{"compound": "monoclinic LaAs2P3", "space_group": "P21/m, #11", "method": "r2SCAN meta-GGA", "energy above the convex hull [meV per atom]": 11, "E_coh [eV atom⁻¹]": 3.96, "electronic density of states at the Fermi level N(EF) [per eV per atom]": 0.05, "γ_bare [mJ/(mol K²)]": 0.72, "mass per unit volume [g cm⁻³]": 4.70}
{"compound": "rhombohedral Sr6Nb7O21", "space_group": "R-3, #148", "method": "r2SCAN meta-GGA", "energy above the convex hull [meV per atom]": 4, "E_coh [eV atom⁻¹]": 6.52, "electronic density of states at the Fermi level N(EF) [per eV per atom]": 0.22, "γ_bare [mJ/(mol K²)]": 18.0, "mass per unit volume [g cm⁻³]": 5.54}
{"compound": "tetragonal Ca2LaZn2", "space_group": "P4/mbm, #127", "method": "r2SCAN meta-GGA", "energy above the convex hull [meV per atom]": 60, "E_coh [eV atom⁻¹]": 2.41, "electronic density of states at the Fermi level N(EF) [per eV per atom]": 0.68, "γ_bare [mJ/(mol K²)]": 8.00, "mass per unit volume [g cm⁻³]": 4.04}
{"compound": "orthorhombic BaSrSnGe", "space_group": "Amm2, #38", "method": "r2SCAN meta-GGA", "energy above the convex hull [meV per atom]": 36, "E_coh [eV atom⁻¹]": 3.49, "electronic density of states at the Fermi level N(EF) [per eV per atom]": 0.29, "γ_bare [mJ/(mol K²)]": 2.72, "mass per unit volume [g cm⁻³]": 5.03, "spin-orbit-corrected formation energy per atom [eV atom⁻¹]": -0.749}